Na2SnBr6 (P-31m) was studied in r2SCAN+rVV10, where its electric field gradient Vzz at Br equals 37.3 ×10²¹ V/m², its η of the EFG at Br equals 0.05, its Br quadrupolar coupling constant CQ (absolute value) equals 279 MHz and its position of the highest-frequency peak in the bromine NQR spectrum equals 139 MHz. Within r2SCAN meta-GGA, MgTaFe4 (F-43m) is found to have an electric field gradient Vzz at Mg of 0.00 ×10²¹ V/m², an electric field gradient Vzz at Ta of 0.00 ×10²¹ V/m², an electric field gradient Vzz at Fe of -7.41 ×10²¹ V/m² and a η of the EFG at Fe of 0.00.